Simulation summary

compound	space group	method	ΔE_hull [meV/atom]	cohesive energy (E_coh) [eV atom⁻¹]	DOS(EF) [per eV per atom]	band-structure Sommerfeld coefficient γ_band [mJ/(mol K²)]	D_calc [g/cm³]	formation energy E_f calculated with spin–orbit coupling (SOC) [eV atom⁻¹]
Ni5Pt4Cu4	I4/m	r2SCAN	35	4.83	0.88	27.0	13.64	-0.088